DFT results

C$_4$H$_8$O$_8$V (#41) was studied in r2SCAN+U+rVV10, where its electron density of states mass equals 18 m_e, its effective density of conduction states at 300 K equals 1.9e+21 per cm³, its distance to the next conduction band of its spin equals 0.00 eV, its distance to the conduction bottom of the other spin equals 0.71 eV, its hole density of states mass equals 14 m_e and its effective density of valence states at 300 K equals 1.3e+21 per cm³.
C$_7$H$_{11}$NO$_4$ (#4) was studied in r2SCAN+rVV10, where its electron density of states mass equals 7.8 m_e, its effective density of conduction states at 300 K equals 5.5e+20 per cm³, its distance to the next conduction band equals 0.00 eV, its hole mass equals 3.9 m_e, its hole density of states mass equals 6.2 m_e and its effective density of valence states at 300 K equals 3.9e+20 per cm³.
Na$_3$ErP$_2$O$_8$ (#12) was studied in DFT-r2SCAN, where its electron density of states mass equals 0.49 m_e, its effective density of conduction states at 300 K equals 8.6e+18 per cm³, its distance to the next conduction band equals 1.11 eV, its hole mass equals 4.4 m_e, its hole density of states mass equals 7.0 m_e and its effective density of valence states at 300 K equals 4.7e+20 per cm³.
C$_{18}$H$_{28}$CoN$_6$O$_{12}$ (#2) was studied in r2SCAN+rVV10, where its electron density of states mass equals 8.7 m_e, its effective density of conduction states at 300 K equals 6.5e+20 per cm³, its distance to the next conduction band of its spin equals 0.00 eV, its distance to the conduction bottom of the other spin equals 0.00 eV, its hole density of states mass equals 11 m_e and its effective density of valence states at 300 K equals 8.7e+20 per cm³.